DFT results

HSE12+SOC run on BaSrCa2I8 [Immm] (remark: doubtful: it includes the strain energy of another functional's geometry) finished: E_mix (ref. SrCaI4 and BaCaI4, both Cmmm) = 1.536 meV per atom